Computed values

Calculations on C15H10F5NO in Cc with r²SCAN+rVV10 yield a mean atomic volume of 10.0 Å³/atom.